DFT results

TmCo₃B₂ (P6/mmm, no. 191)
functional: DFT (r2SCAN)
CIELAB lightness L*: 77
a*: 3
CIE b*: 5
C* value in CIELAB color space: 6